Calculated properties

We ran r2SCAN meta-GGA on La2Au3Al4Ge (P-4m2) and found that its mean net atomic charge of La from Bader analysis is 1.56 e, its mean net atomic charge of Au from Bader analysis is -2.68 e, its mean net atomic charge of Al from Bader analysis is 1.57 e and its mean net atomic charge of Ge from Bader analysis is -1.36 e.

We ran r2SCAN meta-GGA on cupric sulfate (Pnma, no. 62) and found that its root mean square displacement (RMSD) of O along the crystallographic a axis at 298 K is 0.103 Å, its root mean square displacement (RMSD) of O along the crystallographic b axis at 298 K is 0.097 Å and its root-mean-square displacement of oxygen along the c axis at 298 K is 0.107 Å.

When free holes in Hg2Cd2ZnSe5 (I-4m2, no. 119) is calculated with r2SCAN with spin–orbit coupling (remark: The undoped crystal's own electrons and holes change the coefficient by 10 μV/K or more up to 10¹⁹ per cm³ at 600 K and up to 10²⁰ at 900 K, and the second set's often at heavier doping and lower temperature too. Those values, of which some even have their sign reversed, hang on the gap, and on giving electrons and holes the same relaxation time. r2SCAN usually makes a gap too narrow. HSE06 gives these bands a gap of 0.68 eV), the highest power factor normalised by the relaxation time at 300 K is 5.4 ×10¹⁰ W/(m K² s), the highest power factor normalised by the relaxation time at 600 K is 16 ×10¹⁰ W/(m K² s) and the highest power factor normalised by the relaxation time at 900 K is 31 ×10¹⁰ W/(m K² s).

We ran r2SCAN meta-GGA on NiAl3 (P42/n) and found that its imaginary part of the interband dielectric function at 3 eV is 16 and its imaginary part of the interband dielectric function at 5 eV is 6.7.

We ran r2SCAN+U on KNiP3O9 (R3) (at 300 K) and found that its Λ_median of heat-carrying phonons is 16 nm, its median heat-carrier speed is 3.1 km/s and its median relaxation time τ of the heat carriers is 5.2 ps.

We ran r2SCAN meta-GGA on Ca6Ni2Cu (Immm, no. 71) and found that its NN Ni–Ni separation is 2.28 Å, its dNN(Ca–Ni) is 2.87 Å and its dNN(Ca–Cu) is 3.00 Å.

When V4O7F5 (P1, no. 1) is calculated with HSE06 hybrid DFT, the computed bandgap is 2.53 eV.

We ran HSE06 hybrid DFT on Sr3Cu2O6 (I4/mmm) and found that its maximum magnitude of the atomic-sphere moment μ(Cu) is 0.89 μB and its maximum magnitude of the atomic-sphere moment μ(O) is 0.38 μB.

When Pd2ZnIn2 (Immm) is calculated with r2SCAN meta-GGA, the dNN(Pd–Zn) is 2.51 Å and the dNN(Pd–In) is 2.80 Å.

We ran r2SCAN with spin–orbit coupling on Sr2ZnSbN (P21/m, no. 11) (remark: The undoped crystal's own electrons and holes change the coefficient by 10 μV/K or more up to 10¹⁹ per cm³ at 900 K, and the second set's often at heavier doping and lower temperature too. Those values hang on the gap, and on giving electrons and holes the same relaxation time. r2SCAN usually makes a gap too narrow. HSE06 gives these bands a gap of 1.00 eV) and found that its undoped electrical conductivity over relaxation time along the best-conducting direction at 600 K is 0.035 ×10¹⁸ per Ω m s, its undoped electrical conductivity over relaxation time along the best-conducting direction at 900 K is 0.56 ×10¹⁸ per Ω m s, its undoped electrical conductivity normalised by relaxation time τ (second principal axis, 600 K) is 0.0066 ×10¹⁸ per Ω m s, its undoped electrical conductivity normalised by relaxation time τ (second principal axis, 900 K) is 0.096 ×10¹⁸ per Ω m s, its undoped electrical conductivity over relaxation time along the third principal axis at 600 K is 0.0042 ×10¹⁸ per Ω m s and its undoped electrical conductivity over relaxation time along the third principal axis at 900 K is 0.058 ×10¹⁸ per Ω m s.

When UCoP2 (P4/nmm, no. 129) (+3% uniaxial strain along [001], other dimensions held) is calculated with GGA-PBEsol, the D(E) averaged from about 0.2 eV below to about 0.2 eV above EF is 1.588 states/eV per atom, the spin polarization near the Fermi level is 59.24 %, the highest spin magnetic moment among all atomic sites is 1.499 μB, the strain energy is 6.058 meV atom⁻¹ and the uniaxial normal stress (compression negative) is 4.830 GPa.

We ran optB88-vdW on MoVRuC (P-3m1, no. 164) (remark: doubtful: it includes the strain energy of another functional's geometry) and found that its formation energy from the elements is -0.20 eV atom⁻¹.

We ran r2SCAN meta-GGA on Nb4V2Si5 (Ibam, no. 72) and found that its average volume per atom is 14.6 Å3/atom.

We ran r2SCAN shifted to the HSE06 gap on Sc2Se3 (C2/c) and found that its long-wavelength refractive index is 2.90, its high-frequency relative permittivity is 8.38, its RI at 589 nm is 3.49, its long-wavelength Δn is 0.064, its Δn at 589 nm is 0.146 and its direct absorption onset at α = 1 μm⁻¹ is 2.03 eV.

When Y3Mg3CuZnGa (P-6, no. 174) is calculated with r2SCAN meta-GGA, the average volume per atom is 22.2 Å3/atom.

When Ti2Ni2Pt2ZnAl (P-4m2, no. 115) is calculated with r2SCAN meta-GGA (remark: metallic, and in good metals electrons carry most of the heat), the bulk-to-shear modulus ratio is 5.30, the compressional wave velocity is 4.79 km/s, the vt is 1.86 km/s, the mean sound velocity vm is 2.11 km/s, the TD is 262 K and the theoretical minimum κL is 0.82 W/mK.

We ran r2SCAN meta-GGA on Y3Rh2Sn3 (Cmcm, no. 63) and found that its dNN(Rh–Sn) is 2.63 Å, its dNN(Y–Rh) is 3.01 Å and its dNN(Y–Sn) is 3.16 Å.

We ran MACE-MPA-0 (machine-learned potential) on ZnSi (R-3m, no. 166) and found that its lowest optical-branch frequency at the BZ center (negative for an imaginary mode) is -64.82 cm^-1.

We ran r2SCAN with spin–orbit coupling on C17H16O (P21, no. 4) and found that its r2SCAN band gap with spin-orbit coupling is 3.38 eV.

When Ti2VPt9 (P4/mmm, no. 123) is calculated with r2SCAN with spin–orbit coupling, the total spin magnetisation (μ₀M_spin) is 0.11 T.

We ran r2SCAN shifted to the HSE06 gap on Ba2SrMoO6 (I4/m, no. 87) and found that its n(E ⊥ c) at 589 nm is 2.19 and its index of refraction for c-polarized light (589 nm) is 2.20.

We ran GGA-PBEsol on Sr3Sc2O6 (I4/mmm, no. 139) and found that its lowest optical-branch frequency at the BZ center (negative for an imaginary mode) is 63.33 cm^-1, its direction-averaged optical dielectric constant is 4.093, its orientationally averaged refractive index in the long-wavelength limit is 2.023 and its ne − no is -0.012.

We ran r2SCAN with HSE06 band edges on a N dopant on an O site (N_O) in eulytine-type bismuth orthogermanate and found that its (+1/0) donor level above the valence band is 0.82 eV, its (+1/0) donor level below the conduction band is 4.14 eV, its (0/−1) acceptor level above the valence band is 1.68 eV and its (0/−1) acceptor level below the conduction band is 3.27 eV.

We ran r2SCAN+U+rVV10 on Cu5MnBr12 (C2/m, no. 12) and found that its hull distance is 13 meV atom⁻¹ and its D_calc is 4.88 g/cm³.

We ran r2SCAN meta-GGA on the (0001) surface of D019 Fe3Sn and found that its E_surf is 1.51 J m-2.

When Nb2Ru3Si2 (R3m, no. 160) is calculated with r2SCAN with spin–orbit coupling (remark: The undoped crystal's own electrons and holes change the coefficient by 10 μV/K or more up to 10¹⁸ per cm³ at 300 K, up to 10²⁰ at 600 K and up to 10²⁰ at 900 K, and the second set's often at heavier doping and lower temperature too. Those values, of which some even have their sign reversed, hang on the gap, and on giving electrons and holes the same relaxation time. HSE06 gives these bands a gap of 0.65 eV), the Seebeck coefficient at zero doping and T = 300 K is -179 μV K⁻¹, the Seebeck coefficient at zero doping and T = 600 K is -107 μV K⁻¹ and the Seebeck coefficient at zero doping and T = 900 K is -85 μV K⁻¹.

We ran r2SCAN meta-GGA on Sc4Co7Si6 (Im-3m, no. 229) and found that its K0 is 159 GPa.

When Zr5Mo (C2/m, no. 12) is calculated with GGA-PBEsol, the average volume per atom is 20.8 Å3/atom.

When SrRh3Ge2 (P6/mmm, no. 191) is calculated with r2SCAN meta-GGA, the electric field gradient (EFG) Vzz at strontium nuclei is 5.01 ×10²¹ V/m², the Sr-site field-gradient asymmetry parameter is 0.00, the absolute value of the nuclear quadrupole coupling constant of strontium is 37.0 MHz, the maximum strontium nuclear quadrupole resonance (NQR) frequency is 6.16 MHz, the electric field gradient (EFG) Vzz at rhodium nuclei is 5.00 ×10²¹ V/m² and the Rh-site field-gradient asymmetry parameter is 0.40.

When NbNi2Cu (I4/mmm, no. 139) is calculated with MACE-MPA-0 (machine-learned potential) (remark: without LO-TO splitting), the highest phonon wavenumber at q = 0 (without LO–TO splitting) is 245 cm^-1.

We ran SevenNet-l3i5 (machine-learned potential) on Pb5S3SeTe (R3m, no. 160) and found that its formation energy from the elements is -0.51 eV atom⁻¹.

When RhNbO4 (I41md, no. 109) is calculated with GGA-PBEsol, the lowest optical-branch frequency at the BZ center (negative for an imaginary mode) is 119.6 cm^-1, the κl,avg (300 K) is 13.53 W/mK, the in-plane (⊥ c) lattice thermal conductivity at 300 K is 13.89 W/mK, the c-axis lattice thermal conductivity at 300 K is 12.80 W/mK and the mean κ_lat of the monoisotopic crystal at T = 300 K is 13.54 W/mK.